V8CrFe3 [C2/m] by MACE-MPA-0 (machine-learned potential) → cell volume per atom 12.6 Å3/atom
Am$_{6}$O$_{12}$W [R$\bar{3}$] by r²SCAN → avg. Bader vol. (Am) 17.8 Å³, avg. Bader vol. (W) 9.0 Å³, avg. Bader vol. (O) 13.6 Å³
Co$_{2}$MgZr [P4/mmm] by r²SCAN → formation energy from the elements -0.11 eV atom⁻¹
In$_{5}$Se [P4/mmm] by r²SCAN → average net Bader charge per In atom 0.19 e, average net Bader charge per Se atom -0.95 e
CsCuThSe3 [Cmcm] by r²SCAN+rVV10 → calculated minimum direct energy gap 1.96 eV, calculated E$_{gap}$ with SO coupling 1.90 eV
CuIr$_{2}$Te$_{4}$ [Fd$\bar{3}$m] by r²SCAN → unscreened Drude plasma energy 2.29 eV, lowest plasmon energy 18.58 eV, solar absorptance α$_{s}$ (opaque) 59 %, visible light transmittance of a 10 nm film 30 %, interband ε$_{2}$ averaged over 800–2500 nm 13
beta-MoO$_{3}$, at T = 300 K by r²SCAN → lattice component of thermal conductivity (κ$_{l}$) 5.2 W/m·K, k$_{L}$ (no isotope scattering) 5.2 W/m·K, κ$_{lat}$ (grain size 100 nm) 4.6 W/m·K, lattice thermal diffusivity α$_{L}$ 2.3 mm²/s, volumetric heat capacity at constant volume 2.21 MJ/(m³ K), heat-capacity-weighted anharmonic phonon linewidth as a percentage of frequency 2.4
Ga$_{3}$InZn$_{3}$ [P6$_{3}$/mmc] by r²SCAN → ε″ (interband, 3 eV) 8.3, ε″ (interband, 5 eV) 1.6
Mg3Zr12Zn [P4/mmm] by r²SCAN → temperature coefficient of resistance (TCR) at 300 K 0.35 % per K, specific electrical resistance at 77 K 20 μΩ cm, electrical resistivity ρ at 300 K of a 8 nm wire oriented along the most favourable of the three axes 130 μΩ cm, electronic mean free path λ at T = 300 K weighted by contribution to the current 2.2 nm, Drude relaxation time at 300 K 7.9 fs, Wiedemann–Franz electronic thermal conductivity at 300 K 6.5 W/m·K
AlCo$_{4}$CuSe$_{8}$ [F$\bar{4}$3m], at T = 600 K by r²SCAN → lattice component of thermal conductivity (κ$_{l}$) 5.4 W/m·K, k$_{L}$ (no isotope scattering) 5.4 W/m·K, κ$_{lat}$ (grain size 100 nm) 3.2 W/m·K, lattice thermal diffusivity α$_{L}$ 2.4 mm²/s, volumetric heat capacity at constant volume 2.22 MJ/(m³ K), heat-capacity-weighted anharmonic phonon linewidth as a percentage of frequency 1.8
BBrEu$_{2}$N$_{2}$ [R$\bar{3}$m] by PBEsol+U → ω$_{LO}$,max 1783 cm⁻¹
BiNbPd$_{6}$ [P4/mmm] by r²SCAN → magnitude of C$_{Q}$(Bi) 27.6 MHz, highest-frequency Bi NQR line 4.60 MHz
Cl$_{4}$Cu$_{2}$F$_{2}$Tl$_{3}$ [I4/mmm] by r²SCAN → net spin moment 0.00 Bohr magnetons per atom
N$_{8}$Sc$_{5}$Y$_{3}$ [Pm], neutral N vacancy (site 1 of 8), relative to the pure elements, supercell of 32 atoms by SevenNet-0 (machine-learned potential) → E$_{f}$ 3.57 eV
rhombohedral Ca$_{3}$O$_{5}$Si [R3m], electrons by r²SCAN + spin-orbit coupling → (PF/τ)_max (300 K) 2.9 ×10¹⁰ W/(m K² s), (PF/τ)_max (600 K) 8.0 ×10¹⁰ W/(m K² s), (PF/τ)_max (900 K) 14 ×10¹⁰ W/(m K² s)
CeN$_{2}$Sr [R$\bar{3}$m], at T = 300 K by r²SCAN → frequency ω at which the normalized cumulative κ$_{L}$ reaches 50% 82 cm⁻¹, frequency ω at which the normalized cumulative κ$_{L}$ reaches 90% 184 cm⁻¹
Al$_{8}$Fe$_{3}$Ru [P4$_{2}$/mnm] by PBEsol → mass density 5.24 g/cc, signed distance to the hull of all other phases (positive above) 17 meV/atom, DOS at E$_{F}$ 0.10 per eV per atom
InMgZr$_{6}$ [Fm$\bar{3}$m] by r²SCAN → net spin moment 0.00 Bohr magnetons per atom
BIrPt [P2$_{1}$/m] by r²SCAN → formation energy from the elements -0.21 eV atom⁻¹
CsF$_{6}$NaPb [P312] by r²SCAN → energy above the convex hull 23 meV/atom, cohesion energy 3.69 eV atom⁻¹, mass density 4.12 g/cc, formation enthalpy with spin-orbit coupling -2.562 eV atom⁻¹
GaO$_{2}$Pt [R$\bar{3}$m] by r²SCAN → bulk elastic modulus 220 GPa
(001)-oriented CaCu$_{2}$Ge$_{2}$ surface [I4/mmm], terminated by half a plane of Ca, with Ge beneath by r²SCAN → vacuum work function 2.88 eV
hexagonal close-packed Tm by rVV10 → bulk elastic modulus 48 GPa; vs observed: bulk modulus 45.1 GPa (polycrystal, 300 K)
Ag2In2TeS3 [C2] by r²SCAN → r2SCAN-calculated gap in the absence of spin-orbit effects 0.77 eV